crystal & space group & functional & conventional cell volume [Å³] & number of formula units Z & volume per atom [Å³] \\
\hline
YSi3 & I4/mmm, tetragonal & revTPSS & 549.8 & 8 & 17.18 \\